Calculated properties

According to HSE06 + spin-orbit coupling, electrons in In7AlAs8 (F-43m) has a thermopower at room temperature for a doping level of 1e+18 cm⁻³ of -124 μV/K and a thermopower at room temperature for a doping level of 1e+19 cm⁻³ of -38 μV/K.
According to r2SCAN + spin-orbit coupling, electron carriers in Zn2Si2As3P (C2, monoclinic) has a thermopower at room temperature for a doping level of 1e+18 cm⁻³ of -481 μV/K, a thermopower at room temperature for a doping level of 1e+19 cm⁻³ of -288 μV/K, a thermopower at room temperature for a doping level of 1e+20 cm⁻³ of -125 μV/K and a thermopower at room temperature for a doping level of 1e+21 cm⁻³ of -40 μV/K.
At the HSE06 + spin-orbit coupling level, electron carriers in bismuth copper oxyselenide (BiCuOSe) (P4/nmm, tetragonal) shows a thermopower at room temperature for a doping level of 1e+18 cm⁻³ of -312 μV/K, a thermopower at room temperature for a doping level of 1e+19 cm⁻³ of -148 μV/K and a thermopower at room temperature for a doping level of 1e+20 cm⁻³ of -67 μV/K.
At the HSE06 + spin-orbit coupling level, free holes in Bi6HfO16P2 (C2, monoclinic) shows a thermopower at room temperature for a doping level of 1e+18 cm⁻³ of 686 μV/K, a thermopower at room temperature for a doping level of 1e+19 cm⁻³ of 489 μV/K, a thermopower at room temperature for a doping level of 1e+20 cm⁻³ of 294 μV/K and a thermopower at room temperature for a doping level of 1e+21 cm⁻³ of 116 μV/K.
At the HSE06 + spin-orbit coupling level, electrons in KCdCl3 (Pnma) shows a thermopower at room temperature for a doping level of 1e+18 cm⁻³ of -382 μV/K, a thermopower at room temperature for a doping level of 1e+19 cm⁻³ of -193 μV/K and a thermopower at room temperature for a doping level of 1e+20 cm⁻³ of -60 μV/K.
According to HSE06 + spin-orbit coupling, holes in BaGa4O7 (Pmn21) has a thermopower at room temperature for a doping level of 1e+18 cm⁻³ of 678 μV/K, a thermopower at room temperature for a doping level of 1e+19 cm⁻³ of 480 μV/K, a thermopower at room temperature for a doping level of 1e+20 cm⁻³ of 286 μV/K and a thermopower at room temperature for a doping level of 1e+21 cm⁻³ of 111 μV/K.
At the r2SCAN + spin-orbit coupling level, electrons in BeO (P42/mnm) shows a thermopower at room temperature for a doping level of 1e+18 cm⁻³ of -424 μV/K, a thermopower at room temperature for a doping level of 1e+19 cm⁻³ of -232 μV/K and a thermopower at room temperature for a doping level of 1e+20 cm⁻³ of -79 μV/K.
At the r2SCAN + spin-orbit coupling level, holes in In5SnSb3Te (P1) (remark: The undoped crystal's own electrons and holes change the coefficient by 10 μV/K or more up to 10¹⁹ per cm³ at 300 K, up to 10¹⁹ at 600 K and up to 10²⁰ at 900 K, and the second set's often at heavier doping and lower temperature too. Those values, of which some even have their sign reversed, hang on the gap, and on giving electrons and holes the same relaxation time. r2SCAN usually makes a gap too narrow. HSE06 gives these bands a gap of 0.12 eV) shows a thermopower at room temperature for a doping level of 1e+18 cm⁻³ of -6 μV/K, a thermopower at room temperature for a doping level of 1e+19 cm⁻³ of 200 μV/K, a thermopower at room temperature for a doping level of 1e+20 cm⁻³ of 83 μV/K and a thermopower at room temperature for a doping level of 1e+21 cm⁻³ of 27 μV/K.
At the HSE06 + spin-orbit coupling level, free holes in beta-lead(II) oxide (Pbcm, orthorhombic) shows a thermopower at room temperature for a doping level of 1e+18 cm⁻³ of 736 μV/K, a thermopower at room temperature for a doping level of 1e+19 cm⁻³ of 538 μV/K, a thermopower at room temperature for a doping level of 1e+20 cm⁻³ of 340 μV/K and a thermopower at room temperature for a doping level of 1e+21 cm⁻³ of 147 μV/K.
At the HSE06 + spin-orbit coupling level, holes in ScWN3 (P21/m) shows a thermopower at room temperature for a doping level of 1e+18 cm⁻³ of 693 μV/K, a thermopower at room temperature for a doping level of 1e+19 cm⁻³ of 494 μV/K, a thermopower at room temperature for a doping level of 1e+20 cm⁻³ of 296 μV/K and a thermopower at room temperature for a doping level of 1e+21 cm⁻³ of 102 μV/K.
According to r2SCAN + spin-orbit coupling, free holes in ZrInAgS4 (Imma, orthorhombic) (remark: The undoped crystal's own electrons and holes change the coefficient by 10 μV/K or more up to 10¹⁸ per cm³ at 900 K, and the second set's often at heavier doping and lower temperature too. Those values hang on the gap, and on giving electrons and holes the same relaxation time. r2SCAN usually makes a gap too narrow. HSE06 gives these bands a gap of 1.45 eV) has a thermopower at room temperature for a doping level of 1e+18 cm⁻³ of 596 μV/K, a thermopower at room temperature for a doping level of 1e+19 cm⁻³ of 403 μV/K, a thermopower at room temperature for a doping level of 1e+20 cm⁻³ of 237 μV/K and a thermopower at room temperature for a doping level of 1e+21 cm⁻³ of 97 μV/K.
According to r2SCAN + spin-orbit coupling, free holes in rock salt indium nitride (Fm-3m, cubic) (remark: The undoped crystal's own electrons and holes change the coefficient by 10 μV/K or more up to 10¹⁹ per cm³ at 600 K and up to 10²⁰ at 900 K, and the second set's often at heavier doping and lower temperature too. Those values, of which some even have their sign reversed, hang on the gap, and on giving electrons and holes the same relaxation time. r2SCAN usually makes a gap too narrow. HSE06 gives these bands a gap of 0.96 eV) has a thermopower at room temperature for a doping level of 1e+18 cm⁻³ of 772 μV/K, a thermopower at room temperature for a doping level of 1e+19 cm⁻³ of 575 μV/K, a thermopower at room temperature for a doping level of 1e+20 cm⁻³ of 376 μV/K and a thermopower at room temperature for a doping level of 1e+21 cm⁻³ of 179 μV/K.
At the HSE06 + spin-orbit coupling level, free holes in silver fluorosulfate (AgSO3F) (P21, monoclinic) shows a thermopower at room temperature for a doping level of 1e+18 cm⁻³ of 709 μV/K, a thermopower at room temperature for a doping level of 1e+19 cm⁻³ of 511 μV/K, a thermopower at room temperature for a doping level of 1e+20 cm⁻³ of 312 μV/K and a thermopower at room temperature for a doping level of 1e+21 cm⁻³ of 115 μV/K.
According to r2SCAN + spin-orbit coupling, electron carriers in lanthanum fluoride selenide (LaSeF) (P63/mmc, hexagonal) has a thermopower at room temperature for a doping level of 1e+18 cm⁻³ of -392 μV/K, a thermopower at room temperature for a doping level of 1e+19 cm⁻³ of -203 μV/K and a thermopower at room temperature for a doping level of 1e+20 cm⁻³ of -65 μV/K.
At the r2SCAN + spin-orbit coupling level, holes in Cs(NH3)NH2 (Pnma) (remark: The holes are so heavy that they may hop rather than move in bands, which the calculation assumes) shows a thermopower at room temperature for a doping level of 1e+18 cm⁻³ of 788 μV/K, a thermopower at room temperature for a doping level of 1e+19 cm⁻³ of 589 μV/K, a thermopower at room temperature for a doping level of 1e+20 cm⁻³ of 391 μV/K and a thermopower at room temperature for a doping level of 1e+21 cm⁻³ of 194 μV/K.
At the HSE06 + spin-orbit coupling level, free holes in CaSnP2O8 (C2/m, monoclinic) shows a thermopower at room temperature for a doping level of 1e+18 cm⁻³ of 678 μV/K, a thermopower at room temperature for a doping level of 1e+19 cm⁻³ of 480 μV/K, a thermopower at room temperature for a doping level of 1e+20 cm⁻³ of 285 μV/K and a thermopower at room temperature for a doping level of 1e+21 cm⁻³ of 106 μV/K.
According to HSE06 + spin-orbit coupling, electrons in chalcopyrite CuGaS2 (I-42d) has a thermopower at room temperature for a doping level of 1e+18 cm⁻³ of -287 μV/K, a thermopower at room temperature for a doping level of 1e+19 cm⁻³ of -116 μV/K and a thermopower at room temperature for a doping level of 1e+20 cm⁻³ of -31 μV/K.
According to HSE06 + spin-orbit coupling, free holes in GaCa2GeN (P21/m, monoclinic) has a thermopower at room temperature for a doping level of 1e+18 cm⁻³ of 392 μV/K, a thermopower at room temperature for a doping level of 1e+19 cm⁻³ of 203 μV/K and a thermopower at room temperature for a doping level of 1e+20 cm⁻³ of 70 μV/K.
At the HSE06 + spin-orbit coupling level, electron carriers in In2ZnSe2S2 (P1, triclinic) shows a thermopower at room temperature for a doping level of 1e+18 cm⁻³ of -282 μV/K, a thermopower at room temperature for a doping level of 1e+19 cm⁻³ of -112 μV/K and a thermopower at room temperature for a doping level of 1e+20 cm⁻³ of -30 μV/K.
At the HSE06 + spin-orbit coupling level, electron carriers in WCaSr2O6 (Fm-3m, cubic) shows a thermopower at room temperature for a doping level of 1e+18 cm⁻³ of -652 μV/K, a thermopower at room temperature for a doping level of 1e+19 cm⁻³ of -454 μV/K, a thermopower at room temperature for a doping level of 1e+20 cm⁻³ of -262 μV/K and a thermopower at room temperature for a doping level of 1e+21 cm⁻³ of -99 μV/K.
At the HSE06 + spin-orbit coupling level, free holes in ZnCuAgSiTe4 (I-4, tetragonal) shows a thermopower at room temperature for a doping level of 1e+18 cm⁻³ of 358 μV/K, a thermopower at room temperature for a doping level of 1e+19 cm⁻³ of 193 μV/K, a thermopower at room temperature for a doping level of 1e+20 cm⁻³ of 97 μV/K and a thermopower at room temperature for a doping level of 1e+21 cm⁻³ of 32 μV/K.
At the HSE06 + spin-orbit coupling level, free holes in GeAsP (P21, monoclinic) shows a thermopower at room temperature for a doping level of 1e+18 cm⁻³ of 510 μV/K, a thermopower at room temperature for a doping level of 1e+19 cm⁻³ of 321 μV/K, a thermopower at room temperature for a doping level of 1e+20 cm⁻³ of 164 μV/K and a thermopower at room temperature for a doping level of 1e+21 cm⁻³ of 50 μV/K.
According to r2SCAN + spin-orbit coupling, electron carriers in Nb2MgO4 (Pbcm, orthorhombic) has a thermopower at room temperature for a doping level of 1e+18 cm⁻³ of -628 μV/K, a thermopower at room temperature for a doping level of 1e+19 cm⁻³ of -431 μV/K, a thermopower at room temperature for a doping level of 1e+20 cm⁻³ of -245 μV/K and a thermopower at room temperature for a doping level of 1e+21 cm⁻³ of -88 μV/K.
At the HSE06 + spin-orbit coupling level, electron carriers in orthorhombic silicon diarsenide shows a thermopower at room temperature for a doping level of 1e+18 cm⁻³ of -454 μV/K, a thermopower at room temperature for a doping level of 1e+19 cm⁻³ of -262 μV/K, a thermopower at room temperature for a doping level of 1e+20 cm⁻³ of -118 μV/K and a thermopower at room temperature for a doping level of 1e+21 cm⁻³ of -59 μV/K.
According to HSE06 + spin-orbit coupling, electrons in TiFeCoGa (F-43m) has a thermopower at room temperature for a doping level of 1e+18 cm⁻³ of -698 μV/K, a thermopower at room temperature for a doping level of 1e+19 cm⁻³ of -500 μV/K, a thermopower at room temperature for a doping level of 1e+20 cm⁻³ of -304 μV/K and a thermopower at room temperature for a doping level of 1e+21 cm⁻³ of -127 μV/K.
At the r2SCAN + spin-orbit coupling level, electrons in Cu2CdSiSeS3 (Cm) shows a thermopower at room temperature for a doping level of 1e+18 cm⁻³ of -286 μV/K, a thermopower at room temperature for a doping level of 1e+19 cm⁻³ of -117 μV/K and a thermopower at room temperature for a doping level of 1e+20 cm⁻³ of -32 μV/K.
At the r2SCAN + spin-orbit coupling level, electron carriers in AuCdRbS2 (Pcca, orthorhombic) shows a thermopower at room temperature for a doping level of 1e+18 cm⁻³ of -442 μV/K, a thermopower at room temperature for a doping level of 1e+19 cm⁻³ of -248 μV/K and a thermopower at room temperature for a doping level of 1e+20 cm⁻³ of -85 μV/K.
At the HSE06 + spin-orbit coupling level, holes in Sr5CaTe6 (C2/m) shows a thermopower at room temperature for a doping level of 1e+18 cm⁻³ of 454 μV/K, a thermopower at room temperature for a doping level of 1e+19 cm⁻³ of 261 μV/K, a thermopower at room temperature for a doping level of 1e+20 cm⁻³ of 102 μV/K and a thermopower at room temperature for a doping level of 1e+21 cm⁻³ of 26 μV/K.
According to r2SCAN + spin-orbit coupling, free holes in Ag2BO2F (Cmcm, orthorhombic) has a thermopower at room temperature for a doping level of 1e+18 cm⁻³ of 682 μV/K, a thermopower at room temperature for a doping level of 1e+19 cm⁻³ of 483 μV/K, a thermopower at room temperature for a doping level of 1e+20 cm⁻³ of 285 μV/K and a thermopower at room temperature for a doping level of 1e+21 cm⁻³ of 95 μV/K.
According to HSE06 + spin-orbit coupling, free holes in Zr3HfO8 (P-1, triclinic) has a thermopower at room temperature for a doping level of 1e+18 cm⁻³ of 679 μV/K, a thermopower at room temperature for a doping level of 1e+19 cm⁻³ of 481 μV/K, a thermopower at room temperature for a doping level of 1e+20 cm⁻³ of 286 μV/K and a thermopower at room temperature for a doping level of 1e+21 cm⁻³ of 101 μV/K.
At the r2SCAN + spin-orbit coupling level, free holes in davanite (TiK2Si6O15) (remark: The holes are so heavy that they may hop rather than move in bands, which the calculation assumes) shows a thermopower at room temperature for a doping level of 1e+18 cm⁻³ of 714 μV/K, a thermopower at room temperature for a doping level of 1e+19 cm⁻³ of 516 μV/K, a thermopower at room temperature for a doping level of 1e+20 cm⁻³ of 318 μV/K and a thermopower at room temperature for a doping level of 1e+21 cm⁻³ of 123 μV/K.
According to r2SCAN + spin-orbit coupling, electrons in SrIn2O4 (Pnma) has a thermopower at room temperature for a doping level of 1e+18 cm⁻³ of -326 μV/K, a thermopower at room temperature for a doping level of 1e+19 cm⁻³ of -146 μV/K and a thermopower at room temperature for a doping level of 1e+20 cm⁻³ of -39 μV/K.